First-principles data

crystal; symmetry; case; method; remark; result
tetragonal manganese cobalt platinum nitride Mn2CoPtN; #123; -; r2SCAN; -; "unsigned on-site spin magnetic moment (Mn, w/ SOC) 3.21 μB; unsigned on-site spin magnetic moment (Co, w/ SOC) 1.57 μB"
V2Rh9Zn; P4/mmm; -; r2SCAN; -; "modulus of rigidity 133 GPa; E-modulus 340 GPa; Poisson ratio 0.28; density ρ 11.2 g/cm3; hydrostatic bulk modulus 256 GPa; universal anisotropy index (5G_V/G_R + K_V/K_R − 6) 0.42"
tetragonal Ca-Cu-Al compound CaCu4Al8; #139; -; r2SCAN; -; "highest phonon frequency ω_max 381 cm⁻¹; arithmetic mean of the phonon frequencies 221 cm⁻¹; Debye temperature from the first moment of the phonon density of states 424 K; width of the widest forbidden frequency range between phonon bands 0 cm⁻¹; zero-point energy (ZPE) 41.1 meV/atom; gravimetric heat capacity at constant volume (298 K) 0.573 kJ/(kg K)"
triclinic Al5Ir3Os6FeTa2ZrHf2; #1; -; r2SCAN; -; "density ρ 15.02 g/cm3; energy relative to the most stable decomposition products 46 meV/atom; cohesive energy of the solid 7.08 eV/atom"
orthorhombic Ag-Cu-Ni-Sn compound AgCuNiSn; #40; -; vdW-DF-cx; -; density of states within about 0.2 eV of the Fermi energy 0.399 states/eV per atom
trigonal copper indium antimonide CuInSb; #156; -; SevenNet-l3i5 (machine-learned potential); -; "C11 44.83 GPa; C12 31.85 GPa; C13 34.86 GPa; C33 62.29 GPa; C44 -5.92 GPa"
tetragonal Nb-Co-In compound Nb2Co2In; #127; -; GAM; -; formation energy 0.0 eV/atom
orthorhombic ZrSi(001) deposited on hexagonal Zr3Al3C5(0001); -; -; r²SCAN+rVV10; -; "work of separation 2.21 J/m²; shortest interatomic distance across the interface 2.44 Å; junction contact potential 0.89 eV"
NiRu3As6P2; P2/m; -; r2SCAN; -; "ε″ (interband, 0.5 eV) 13; ε″ (interband, 0.75 eV) 12; ε″ (interband, 1 eV) 7.5; ε″ (interband, 1.25 eV) 7.8; ε″ (interband, 1.5 eV) 10; ε″ (interband, 2 eV) 13"
MnCN2; R-3m; (01-12) surface, ending in N over MnC; r2SCAN; -; surface energy per unit area 0.4 J/m²
kutnahorite (CaMnC2O6); -; V_Mn^0 center, Mn-rich chemical potentials; r²SCAN+U; -; change in net magnetisation 3 μB
monoclinic yttrium bismuth oxide YBiO4; #13; W_Bi center; DD-RSH-CAM; further charges may be stable; "E(0/+) - E_VBM 3.03 eV; E_CBM - E(0/+) 0.01 eV"
orthorhombic lead zirconium oxide PbZrO3; #38; V_O center, 4e site (0.5, 0.23, 0.15); HSE06; "further charges may be stable; By its imaginary polar vibration the perfect crystal would distort at 0 K, and these numbers are for the undistorted form"; "E(0/2+) - E_VBM 2.90 eV; E_CBM - E(0/2+) 0.79 eV; E(2-/0) - E_VBM 3.51 eV; E_CBM - E(2-/0) 0.18 eV"
tetragonal barium copper nitride BaCuN; #131; -; r2SCAN; -; formation energy -0.4 eV/atom
tetragonal Zr-In-Ga compound ZrIn2Ga; #139; -; HSE06; -; formation energy -0.4 eV/atom
La2FeRuSi4; Amm2; -; r2SCAN; -; "elastic stiffness constant C11 201 GPa; elastic stiffness constant C12 82.4 GPa; elastic stiffness constant C13 70.1 GPa; elastic stiffness constant C22 199 GPa; elastic stiffness constant C23 65.4 GPa; elastic stiffness constant C33 161 GPa"
monoclinic C8H12N12; #14; -; HSE06; -; calculated energy gap 3.2 eV
Mg2NiGe2; C2/m; -; r2SCAN; -; "R at λ = 450 nm 53 %; R at λ = 550 nm 49 %; R at λ = 633 nm 47 %; R at λ = 650 nm 48 %"
orthorhombic cesium lithium iodide CsLi2I3; #63; -; r²SCAN+rVV10; -; "⟨V_Bader⟩(Cs) 43.0 Å³; ⟨V_Bader⟩(Li) 3.9 Å³; ⟨V_Bader⟩(I) 57.9 Å³"
orthorhombic CO2; #62; -; DD-RSH-CAM; -; calculated minimum direct band gap 12.55 eV
monoclinic AlGa5N3Sb3; #8; (010) slab, 5.6 Å thin film; TASK; -; calculated minimum direct band gap 1.609 eV
monoclinic WMgTe3O12; #3; -; r2SCAN; -; "Te–O nearest-neighbor distance 1.88 Å; W–O nearest-neighbor distance 1.89 Å; Mg–O nearest-neighbor distance 2.01 Å"
orthorhombic ordered CdTe0.25Se0.75; #25; (100) slab, Cd2TeSe-terminated, with Cd2Se2 beneath, from the bulk band edges; HSE06; -; conduction band minimum below the vacuum level 4.7 eV
orthorhombic Sc-Ga-Al compound ScGaAl6; #65; -; r2SCAN; -; "ε″ (interband, 3 eV) 17; ε″ (interband, 5 eV) 4.4"
tetragonal ordered Na0.25Li0.75NH2; #82; -; r²SCAN shifted to the HSE06 gap; -; "n_o(589 nm) 1.57; refractive index along the c axis at 589 nm 1.59"
a-IZO (Zn:In = 63:37); -; -; r²SCAN+rVV10; a learned potential made the glass; "Cahill minimum lattice thermal conductivity at 300 K 0.90 W/m·K; Cahill–Pohl κ_min(T → ∞) 1.0 W/m·K; longitudinal speed of sound 5.06 km/s; transverse sound velocity v_t 2.44 km/s"
tetragonal MoSi2(001) deposited on rhombohedral B6P(10-11); -; -; r²SCAN+rVV10; -; "shortest interatomic distance across the interface 2.00 Å; interfacial dipole energy -1.22 eV"
hcp Ag; #194; -; r2SCAN; -; "critical temperature for superconductivity with Coulomb parameter μ* = 0.10 0.00 K; critical temperature for superconductivity with Coulomb parameter μ* = 0.16 0.00 K"
tetragonal La5GeSe4; #87; -; rev-vdW-DF2; -; density of states within about 0.4 eV of the Fermi energy 0.446 states/eV per atom
BiMnGeO5; C2/c; (100) surface, ending in O over O and BiMnGeO; r²SCAN+U; -; calculated surface band gap 1.43 eV
Na2SnS3·7H2O; P-1; -; r²SCAN+rVV10; -; formation energy -1.1 eV/atom
rhombohedral KHI; #160; -; r²SCAN+rVV10; -; "calculated minimum direct energy gap 4.99 eV; calculated band-gap energy (incl. SOC) 4.67 eV"